ZrNi3Zn2 (P-3m1) by r2SCAN => energy above the convex hull 61 meV/atom, atomisation energy per atom 4.08 eV per atom, total density of states (TDOS) at EF 0.53 per eV per atom, band value of the electronic specific heat coefficient 7.56 mJ/(mol K²), calculated density 8.39 g/cm3
CoNi4 (I4/m) by PBEsol+DMFT => Sommerfeld constant 127.70 mJ/(mol K²)
Ta2VFe (Pm-3m) by PBEsol+DMFT => Sommerfeld constant 6.568 mJ/(mol K²)
AlB2-type ScB2 by a learned potential, harmonic, at constant volume, without any electrons' part, on a structure that the potential relaxed and DFT didn't => harmonic vibrational heat capacity at T = 298 K using a machine-learning force field (MLFF) 47.4 J/(mol K)
Sc3Zr3FeSb2 (P-62m) by r2SCAN => energy above the convex hull 51 meV/atom, atomisation energy per atom 4.89 eV per atom, total density of states (TDOS) at EF 0.66 per eV per atom, band value of the electronic specific heat coefficient 13.95 mJ/(mol K²), calculated density 5.89 g/cm3, DFT+SOC formation energy -0.563 eV per atom
Ag2S (P2_12_12_1) by r²SCAN, harmonic, at constant volume => constant-volume heat capacity at 298 K (r2SCAN, harmonic approximation) 71.7 J/(mol K); vs observed: Ag2S (P21/c): heat capacity 76.2 J/(mol K) (298 K)
Bi12HfO20 (I23) by r²SCAN, harmonic => upper bound over lower bound of the lowest forbidden phonon frequency range (DFT-r2SCAN, 1 if there is none) 1.12, r2SCAN zero-point vibrational energy 48.2 meV/atom, r2SCAN phonon entropy Sph(298 K) 977 J/(mol K)
NiAs-type MgSe (P6_3/mmc) by LDA => frequency of the lowest Γ-point optical mode (negative values denote imaginary frequencies) 126.9 1/cm, average linear thermal expansion coefficient at 300 K 15.41 ppm/°C, in-plane (⊥ c) coefficient of linear thermal expansion at 300 K 13.88 ppm/°C, linear thermal expansion coefficient parallel to the c axis at 300 K 18.47 ppm/°C, Grüneisen parameter at 300 K 1.631, isobaric heat capacity at 300 K 47.68 J/(mol K); vs observed: MgSe (rock salt, Fm-3m): heat capacity 47.98 J/(mol K) (298 K)
VO2(R) (VO2), at a pressure of 10 GPa by PBEsol+DMFT => Sommerfeld constant 17.133 mJ/(mol K²)
Mg3CoPd2In3 (P-62m) by r2SCAN => energy above the convex hull 66 meV/atom, atomisation energy per atom 3.14 eV per atom, total density of states (TDOS) at EF 0.33 per eV per atom, band value of the electronic specific heat coefficient 7.11 mJ/(mol K²), calculated density 7.02 g/cm3
NbW2 (P-3m1) by r2SCAN => energy above the convex hull 4 meV/atom, atomisation energy per atom 7.51 eV per atom, total density of states (TDOS) at EF 0.41 per eV per atom, band value of the electronic specific heat coefficient 2.91 mJ/(mol K²), calculated density 15.49 g/cm3, DFT+SOC formation energy -0.046 eV per atom
NiAs-type RhBi (P63/mmc) by r2SCAN => energy above the convex hull 0.0 meV/atom, atomisation energy per atom 4.05 eV per atom, total density of states (TDOS) at EF 0.59 per eV per atom, band value of the electronic specific heat coefficient 2.78 mJ/(mol K²), calculated density 12.32 g/cm3, DFT+SOC formation energy -0.117 eV per atom; vs observed: density 12.5 g/cm³ (powder, 293 K, annealed at 250 C, immersion in CCl4)
Zr5In2Si2 (Cmce) by r2SCAN => energy above the convex hull 65 meV/atom, atomisation energy per atom 5.38 eV per atom, total density of states (TDOS) at EF 0.54 per eV per atom, band value of the electronic specific heat coefficient 11.52 mJ/(mol K²), calculated density 6.56 g/cm3
CuInSeS (I2_12_12_1) by r2SCAN => phonon entropy Sph(50 K) 21.6 J/(mol K), phonon entropy Sph(100 K) 56.0 J/(mol K), phonon entropy Sph(200 K) 109.6 J/(mol K), phonon entropy Sph(298 K) 146.0 J/(mol K), phonon entropy Sph(600 K) 213.2 J/(mol K), phonon entropy Sph(1000 K) 263.6 J/(mol K)
Ca2NF (R-3m) by PBEsol => frequency of the lowest Γ-point optical mode (negative values denote imaginary frequencies) 133.9 1/cm, average linear thermal expansion coefficient at 300 K 20.26 ppm/°C, in-plane (⊥ c) coefficient of linear thermal expansion at 300 K 17.15 ppm/°C, linear thermal expansion coefficient parallel to the c axis at 300 K 26.48 ppm/°C, Grüneisen parameter at 300 K 1.825, isobaric heat capacity at 300 K 89.76 J/(mol K)
AgIn with 5 of 10 Ag atoms replaced by Au by r2SCAN (remark: it fails the test of stability) => relative volume change upon formation from the pure elements -1.50 %, enthalpy of formation -0.121 eV/atom, energy relative to competing phases 0.11 eV/atom